{"compound": "Cd4MgS3Te2", "space_group": "I-4m2, No. 119", "method": "DFT (LDA)", "remark": "doubtful", "harmonic mean of the directional hole effective masses [m_e]": 0.254}
{"compound": "SrGaTaO5", "space_group": "C2/c", "system": "+1.5% uniaxial strain along [010], other dimensions held", "method": "DFT-r2SCAN", "harmonic mean of the directional hole effective masses [m_e]": 2.519, "E_strain [meV atom⁻¹]": 2.285, "σ (uniaxial, tension positive) [GPa]": 3.825}
{"compound": "CdCaPH", "space_group": "R-3m, No. 166", "method": "DFT-r2SCAN", "harmonic mean of the directional hole effective masses [m_e]": 0.289}
{"compound": "PB3O6", "space_group": "C2", "method": "mTASK", "remark": "doubtful", "harmonic mean of the directional hole effective masses [m_e]": 3.011}
{"compound": "Zn5MgS6", "space_group": "Pmm2, No. 25", "method": "DFT-PBEsol", "harmonic mean of the directional hole effective masses [m_e]": 0.402, "polycrystalline shear modulus in the Voigt-Reuss-Hill approximation [GPa]": 30.59, "VRH-averaged elastic modulus E [GPa]": 80.74, "ν (Hill average)": 0.320, "polycrystalline P-wave velocity [km s⁻¹]": 5.505}
{"compound": "PtHfSi", "space_group": "F-43m, No. 216", "method": "DFT-r2SCAN", "harmonic mean of the directional hole effective masses [m_e]": 0.401}
{"compound": "ZrMgLiNaSe4", "space_group": "P2/m, No. 10", "method": "AK13", "harmonic mean of the directional hole effective masses [m_e]": 0.662}
{"compound": "SrGaSiH", "space_group": "P3m1", "system": "-1.2% biaxial strain in the (10-10) plane", "method": "DFT-r2SCAN", "remark": "doubtful", "harmonic mean of the directional hole effective masses [m_e]": 0.930}